Ag$_2$PdSn intermetallic [No. 156] / PBEsol / cell volume: 71.74 Å³ / number of atoms in the cell: 4